Simulation summary

[DFT (r2SCAN)] TiMoCrB6 (R3m), NSP calculation: shear modulus = 252 GPa, Young's modulus = 584 GPa
[DFT-PBEsol] PtPb2 (Pa-3): logarithmic mean energy of the phonons that couple = 4.5 meV, London penetration depth without defects = 59 nm, coherence length without defects = 146 nm, spread of the superconducting gap over the Fermi surface = 22 %, product of λ and the phonons' mean square energy = 44 meV²
[DFT (r2SCAN)] Zr2ReAg (P4/mmm): density = 10.33 g/cm³, cohesive energy = 5.66 eV/atom, states at Fermi level = 0.98 per eV per atom
[HSE06+D3] CdAlCl4 (P-1): net magnetic moment = 0.00 μB/atom
[r2SCANh] KNa(NO3)2 (Cc): net magnetic moment = 0.00 μB/atom
[DFT (r2SCAN)] high-temperature hexagonal CsCuCl3: largest atomic moment = 0.59 μB, magnetisation = 0.09 T, size of the spin polarisation at Fermi level = 100 %, lead of parallel spins over the best other order = 1 meV per magnetic atom; vs measured: CsCuCl3 (hexagonal, P6122): ordered moment = 0.58 μB (for Cu, 4.2 K)
[DFT (r2SCAN)] Pb2CrO5 (C2/m): shear modulus = 14 GPa, Young's modulus = 37 GPa
[DFT-PBEsol] chalcopyrite LiGaTe2, under an applied pressure of 2 GPa: bulk modulus = 38 GPa